tetragonal Ta3PdCu (No. 107) was studied in DFT-r2SCAN, where its absorption of a small sphere in water (400 to 700 nm) equals 11 μm²/μm³ and its absorption of a small sphere in water (700 to 1350 nm) equals 5.0 μm²/μm³.
Within DFT-HSE06, rhombohedral SrZrSb2 (No. 166) is found to have a calculated band gap with spin-orbit coupling of 0.00 eV.
Within DFT-r2SCAN, orthorhombic YAg4Ga2 (No. 65) is found to have a calculated band gap of 0.00 eV.
Within r2SCAN with HSE06 band edges, interstitial Sm in CsSm(CO3)2 (C2/c) (remark: further charges may be stable) is found to have a zero phonon line (hole capture at charge +1) of 3.44 eV, a relaxation energy (hole capture at charge +1) of 1.40 eV, a mean phonon energy (hole capture at charge +1) of 103 meV, a lower bound on the Huang Rhys factor (hole capture at charge +1) of 13.6 and an emission peak if radiative (hole capture at charge +1) of 2.04 eV.
orthorhombic MgTi2O4 (No. 63) was studied in HISS (remark: doubtful: it relaxed to a cell whose proportions differ from the given one's by over 8%), where its density of states within about 0.4 eV of the Fermi level equals 0.129 states/eV per atom.
hexagonal LiAuAl (No. 194) was studied in DFT-r2SCAN, where its states at the Fermi level equals 0.27 per eV per atom.
ZrPd9Ag2 (P4/mmm) was studied in DFT-r2SCAN, where its elastic constant (C11) equals 203 GPa, its elastic constant (C12) equals 147 GPa, its elastic constant (C13) equals 144 GPa, its elastic constant (C33) equals 202 GPa, its elastic constant (C44) equals 79.6 GPa and its elastic constant (C66) equals 78.0 GPa.
monoclinic Cs2Tl2MgBr6 (No. 12) was studied in r2SCAN+rVV10, where its energy above hull equals 91 meV/atom, its cohesive energy equals 3.04 eV/atom, its density equals 4.74 g/cm³ and its formation energy with spin-orbit coupling equals -1.466 eV/atom.